Calculated properties

Task: estimate the r²SCAN result for the cesium plutonium fluoride CsPu₂F₈ [C2/m, #12].
Answer: unit-cell volume 361.5 Å³ and number of atoms in the cell 22